Computed values

Calculations on zinc-blende AlSb(100) with a cubic RbMnF3(100) overlayer with r2SCAN+rVV10 with HSE06 band edges yield a band offset VBM(RbMnF3) − VBM(AlSb) of -3.07 eV and a band offset CBM(RbMnF3) − CBM(AlSb) of 0.863 eV. Calculations on rhombohedral BaTiO3(11-20) with a tetragonal InGaP2(100) [zincblende (110)] overlayer with r2SCAN+rVV10 with HSE06 band edges yield a band offset VBM(InGaP2) − VBM(BaTiO3) of 3.28 eV and a band offset CBM(InGaP2) − CBM(BaTiO3) of 1.39 eV. With r2SCAN+rVV10 with HSE06 band edges, we obtain for wurtz-stannite Cu2HgSiSe4(010) with a hexagonal CdS(10-10) overlayer a band offset VBM(CdS) − VBM(Cu2HgSiSe4) of -0.71 eV and a band offset CBM(CdS) − CBM(Cu2HgSiSe4) of 0.44 eV. Calculations on F-43m CdTe(110) on Pnma LaFeO3(100) with r2SCAN+rVV10 with HSE06 band edges yield a band offset VBM(CdTe) − VBM(LaFeO3) of 1.61 eV and a band offset CBM(CdTe) − CBM(LaFeO3) of -0.76 eV. Calculations on cubic CdSe(110) with an anti-Ruddlesden-Popper Ca4P2O(001) overlayer with r2SCAN+rVV10 with HSE06 band edges yield a band offset VBM(Ca4P2O) − VBM(CdSe) of 0.67 eV and a band offset CBM(Ca4P2O) − CBM(CdSe) of 1.31 eV. Calculations on tetragonal AlGaAs2(100) [zincblende (110)] with a cubic ZnSe(110) overlayer with r2SCAN+rVV10 with dielectric-dependent hybrid r2SCAN band edges (remark: not checked against measurements) yield a band offset VBM(ZnSe) − VBM(AlGaAs2) of -1.01 eV and a band offset CBM(ZnSe) − CBM(AlGaAs2) of -0.12 eV. With r2SCAN+rVV10 with HSE06 band edges, we obtain for orthorhombic GeAsSe(001) with an orthorhombic Rb2PtS2(001) overlayer a band offset VBM(Rb2PtS2) − VBM(GeAsSe) of 1.45 eV and a band offset CBM(Rb2PtS2) − CBM(GeAsSe) of 1.58 eV. Calculations on P63/mmc WSe2(0001) on F-43m BP(111)B with r2SCAN+rVV10 with HSE06 band edges yield a band offset VBM(WSe2) − VBM(BP) of 0.876 eV and a band offset CBM(WSe2) − CBM(BP) of 0.342 eV. With r2SCAN+rVV10 with HSE06 band edges, we obtain for rhombohedral CdCN2(01-12) with a SiO2(001) [I-42d] overlayer a band offset VBM(SiO2) − VBM(CdCN2) of -2.51 eV and a band offset CBM(SiO2) − CBM(CdCN2) of 1.72 eV. With r2SCAN+rVV10 with HSE06 band edges, we obtain for orthorhombic SrCaSn(001) with a cubic ZnS(100) overlayer, lattice match 2 a band offset VBM(ZnS) − VBM(SrCaSn) of -1.98 eV and a band offset CBM(ZnS) − CBM(SrCaSn) of 0.802 eV. With r2SCAN+rVV10 with HSE06 band edges, we obtain for cubic RbCl(110) with an orthorhombic CaZrO3(001) overlayer a band offset VBM(CaZrO3) − VBM(RbCl) of 1.08 eV and a band offset CBM(CaZrO3) − CBM(RbCl) of 0.42 eV. Calculations on F-43m CdS(110) on Fd-3m MgAl2O4(110) with r2SCAN+rVV10 with HSE06 band edges yield a band offset VBM(CdS) − VBM(MgAl2O4) of 1.73 eV and a band offset CBM(CdS) − CBM(MgAl2O4) of -3.43 eV. With r2SCAN+rVV10 with HSE06 band edges, we obtain for tetragonal BaTiO3(110) with a cubic K2O(110) overlayer, lattice match 3 a band offset VBM(K2O) − VBM(BaTiO3) of 2.32 eV and a band offset CBM(K2O) − CBM(BaTiO3) of 2.26 eV. With r2SCAN+rVV10 with HSE06 band edges, we obtain for half-Heusler HoNiSb(110) with a cubic CdSe(110) overlayer (remark: 4f levels left out) a band offset VBM(CdSe) − VBM(HoNiSb) of -1.37 eV and a band offset CBM(CdSe) − CBM(HoNiSb) of -0.40 eV. Calculations on Fm-3m CsF(110) on Pbam Bi2Al4O9(100) with r2SCAN+rVV10 with HSE06 band edges yield a band offset VBM(CsF) − VBM(Bi2Al4O9) of -1.47 eV and a band offset CBM(CsF) − CBM(Bi2Al4O9) of 2.01 eV. Calculations on wurtz-stannite Cu2CdSiS4(110) with a tetragonal SnO2(100) overlayer with r2SCAN+rVV10 with HSE06 band edges yield a band offset VBM(SnO2) − VBM(Cu2CdSiS4) of -2.84 eV and a band offset CBM(SnO2) − CBM(Cu2CdSiS4) of -2.34 eV. Calculations on tetragonal SnO2(100) with a tetragonal CuInSe2(110) overlayer with r2SCAN+rVV10 with HSE06 band edges yield a band offset VBM(CuInSe2) − VBM(SnO2) of 2.63 eV and a band offset CBM(CuInSe2) − CBM(SnO2) of 0.523 eV. When the interface of SnO2 with CuInSe2 is measured, the valence band offset is 2.6 eV (in size, core-level XPS). Calculations on I-42d AgInSe2(103) on I-42d CuAlTe2(103), fit 2 with DFT-HSE06 (remark: not checked against measurements) yield a band offset VBM(AgInSe2) − VBM(CuAlTe2) of -0.58 eV and a band offset CBM(AgInSe2) − CBM(CuAlTe2) of -1.80 eV. With r2SCAN+rVV10 with HSE06 band edges, we obtain for orthorhombic SrHfO3(010) with a rock-salt MgO(100) overlayer a band offset VBM(MgO) − VBM(SrHfO3) of 0.174 eV and a band offset CBM(MgO) − CBM(SrHfO3) of 1.12 eV. Calculations on tetragonal AlInP2(112) [zincblende (110)] with a tetragonal CuInSe2(110) overlayer, lattice match 2 with r2SCAN+rVV10 with dielectric-dependent hybrid r2SCAN band edges (remark: not checked against measurements) yield a band offset VBM(CuInSe2) − VBM(AlInP2) of 0.44 eV and a band offset CBM(CuInSe2) − CBM(AlInP2) of -1.15 eV. With r2SCAN+rVV10 with HSE06 band edges, we obtain for Fm-3m KBr(100) on R-3m KNdTe2(10-14) (remark: 4f levels left out) a band offset VBM(KBr) − VBM(KNdTe2) of -3.04 eV and a band offset CBM(KBr) − CBM(KNdTe2) of 0.884 eV. Calculations on triclinic Ca2V2O7(001) with a tetragonal ZnGeAs2(110) overlayer with r2SCAN+rVV10 with HSE06 band edges yield a band offset VBM(ZnGeAs2) − VBM(Ca2V2O7) of 3.69 eV and a band offset CBM(ZnGeAs2) − CBM(Ca2V2O7) of 0.20 eV. Calculations on InSe(0001) [P63/mmc] with an orthorhombic Si2N2O(110) overlayer with r2SCAN+rVV10 with HSE06 band edges yield a band offset VBM(Si2N2O) − VBM(InSe) of -0.810 eV and a band offset CBM(Si2N2O) − CBM(InSe) of 4.72 eV. With r2SCAN+rVV10 with HSE06 band edges, we obtain for defect chalcopyrite ZnAl2Te4(100) with a cubic SrO(100) overlayer a band offset VBM(SrO) − VBM(ZnAl2Te4) of -0.351 eV and a band offset CBM(SrO) − CBM(ZnAl2Te4) of 2.23 eV. Calculations on triclinic CaGe2O5(10-1) with a triclinic HfZrO4(110) [baddeleyite (110)] overlayer with r2SCAN+rVV10 with HSE06 band edges yield a band offset VBM(HfZrO4) − VBM(CaGe2O5) of -0.55 eV and a band offset CBM(HfZrO4) − CBM(CaGe2O5) of 0.15 eV. Calculations on P63mc InN(11-20) on Fm-3m Xe(110) with r2SCAN+rVV10 with HSE06 band edges yield a band offset VBM(InN) − VBM(Xe) of 2.50 eV and a band offset CBM(InN) − CBM(Xe) of -3.78 eV. With r2SCAN+rVV10 with HSE06 band edges, we obtain for orthorhombic Sr3Sn2O7(100) with a cubic ZnFe2O4(100) overlayer a band offset VBM(ZnFe2O4) − VBM(Sr3Sn2O7) of 0.05 eV and a band offset CBM(ZnFe2O4) − CBM(Sr3Sn2O7) of -1.19 eV. Calculations on cubic GaAs(110) with a cubic NaBr(100) overlayer with r2SCAN+rVV10 with HSE06 band edges yield a band offset VBM(NaBr) − VBM(GaAs) of -2.29 eV and a band offset CBM(NaBr) − CBM(GaAs) of 1.74 eV. With r2SCAN+rVV10 with dielectric-dependent hybrid r2SCAN band edges, we obtain for tetragonal AlInP2(100) [zincblende (110)] with a tetragonal AlInAs2(100) [zincblende (110)] overlayer (remark: not checked against measurements) a band offset VBM(AlInAs2) − VBM(AlInP2) of 0.56 eV and a band offset CBM(AlInAs2) − CBM(AlInP2) of -0.22 eV. With r2SCAN+rVV10 with HSE06 band edges, we obtain for rhombohedral RbDyS2(0001) with a rhombohedral NaYS2(0001) overlayer (remark: 4f levels left out) a band offset VBM(NaYS2) − VBM(RbDyS2) of -0.232 eV and a band offset CBM(NaYS2) − CBM(RbDyS2) of -0.190 eV. Calculations on trigonal Ge2Sb2Te5(0001) with a triclinic HfZrO4(001) [baddeleyite (001)] overlayer with r2SCAN+rVV10 with HSE06 band edges yield a band offset VBM(HfZrO4) − VBM(Ge2Sb2Te5) of -3.53 eV and a band offset CBM(HfZrO4) − CBM(Ge2Sb2Te5) of 1.51 eV. With r2SCAN+rVV10, we obtain for cubic BAs(111)B with a cubic BeS(111)A overlayer, lattice match 4 (remark: not checked against measurements) a band offset VBM(BeS) − VBM(BAs) of -1.91 eV.